First-principles data

crystal, space group, functional, "energy of the next band above the CBM at the same k-point, relative to the CBM [eV]", minimum VB1–VB2 splitting over states near the VBM [eV], lowest hole effective mass in any crystal direction [m₀], highest hole effective mass in any crystal direction [m₀], energy separation between the VBM and the opposite-spin valence band edge [eV], VB1–VB2 splitting at the VBM [eV]
rhombohedral DyAg3Te3, R-3, r²SCAN+rVV10, 0.67, 0.00, 0.35, 0.72, 0.00, 0.00